{"formula": "cesium nickel fluoride (Cs2NiF5)", "sg": "P4/mmm", "xc": "r2SCAN+rVV10", "cell volume V (8 atoms) [Å³]": 161.7}
{"formula": "SiSn", "sg": "R3m", "xc": "DFT-LDA", "cell volume V (hexagonal axes, 42 atoms) [Å³]": 1086, "volume per atom [Å³]": 25.86}
{"formula": "1T-PdS2", "sg": "P-3m1", "xc": "vdW-DF2", "cell volume V [Å³]": 62.64, "number of atoms in the cell": 3}
{"formula": "ScAlO2Cl2", "sg": "Pmm2", "xc": "rVV10", "cell volume V (6 atoms) [Å³]": 101.1}